First-principles data

formula; space group; functional; remark; result
monoclinic Ag1 Ba8 Ni2; #12; DFT-r2SCAN; -; unit cell volume (Z = 2) 1082 Å³
hexagonal yttrium mononitride; #194; SevenNet-0 (machine-learned potential); -; conventional cell volume (4 atoms) 69.50 Å³
Mg5Zn2O7; I4/mmm; DFT-PBE; -; "conventional cell volume (28 atoms) 273.6 Å³; volume per atom 9.770 Å³"
trigonal Cd4 Hg1 Te6 Zn1; #156; DFT-HSE06; -; "conventional cell volume 411.7 Å³; number of formula units Z 1"
hexagonal B1 Si1 Y1; #187; DFT-r2SCAN; -; unit cell volume (3 atoms) 45.24 Å³
cubic Al1 Mg7 O32 Ti16; #215; DFT-r2SCAN; -; "unit cell volume 604.2 Å³; number of formula units Z 1; volume per atom 10.79 Å³"
monoclinic P1 S2 Sc1 Se2; #5; DFT-PBEsol; -; volume of the unit cell (12 atoms) 286.6 Å³
tetragonal GST124; #119; MACE-MPA-0 (machine-learned potential); -; "cell volume V 449.2 Å³; number of atoms in the cell 14"
trigonal Al1 Bi1 Ir1 O6; #163; DFT-r2SCAN; -; "unit cell volume (Z = 2) 218.0 Å³; volume per atom 12.11 Å³"
rhombohedral Ac4 Ge2 Hg1 Mg1; #166; DFT-PBEsol; -; "cell volume V (hexagonal axes) 721.2 Å³; number of formula units Z 3; volume per atom 30.05 Å³"
Fe2Co3NiO8; R-3m; DFT-PBEsol; doubtful; "cell volume (hexagonal axes) 396.1 Å³; number of formula units Z 3"
monoclinic Mg1 O2 Zn1; #8; SevenNet-0 (machine-learned potential); -; "conventional cell volume 295.5 Å³; number of formula units Z 6"
monoclinic N5 Sc4 Y1; #12; DFT-r2SCAN; -; unit cell volume (Z = 2) 242.5 Å³
monoclinic In1 O8 P2 Sc1; #12; DFT-HSE06; -; cell volume (Z = 2) 290.4 Å³
cubic metallic lead; #225; DFT-r2SCAN; -; volume of the conventional unit cell (4 atoms) 124.7 Å³
orthorhombic Al2 In3 P2 Sb3; #44; DFT (LDA); -; "cell volume 562.6 Å³; number of formula units Z 2"
tetragonal Mo13 Nb2 Ta1; #123; r2SCAN+SOC; -; "cell volume 255.9 Å³; number of atoms in the cell 16; volume per atom 16.00 Å³"
monoclinic Ba2 Ir3 Pt1; #15; DFT-r2SCAN; -; "unit cell volume 493.5 Å³; number of formula units Z 4"
orthorhombic F6 Sn1 Sr1; #71; DFT-r2SCAN; -; "unit cell volume 336.9 Å³; number of formula units Z 2; volume per atom 21.06 Å³"
hexagonal Cr3 Hf2 Si1; #194; DFT-r2SCAN; -; "unit cell volume 175.3 Å³; number of atoms in the cell 12; volume per atom 14.61 Å³"
orthorhombic Cd2 S3 Se1 Zn2; #35; Stillinger-Weber (force field); -; volume of the conventional unit cell (16 atoms) 368.2 Å³
tetragonal As2 Ba1 Cd1 Cs2; #107; DFT-r2SCAN; -; unit cell volume (48 atoms) 1864 Å³
monoclinic Co2 Mn1 W1; #11; DFT-r2SCAN; -; "conventional cell volume 100.0 Å³; number of formula units Z 2"
rhombohedral Mo1 Ta1; #166; DFT-PBEsol; -; "conventional cell volume (hexagonal axes) 390.9 Å³; number of formula units Z 12; volume per atom 16.29 Å³"